Simulation summary

Bi2GeO5 in No. 36 was studied in r2SCAN meta-GGA, where its effective mass of electrons along the crystallographic c axis equals 0.41 m_0, its b-axis electron effective mass equals 0.44 m_0 and its effective electron mass in the a direction equals 1.5 m_0.
Within r2SCAN+rVV10, CsMnPuS3 in Cmcm is found to have an average Bader volume of Cs of 37.5 Å^3, an average Bader volume of Mn of 13.3 Å^3, an average Bader volume of Pu of 20.1 Å^3 and an average Bader volume of S of 32.4 Å^3.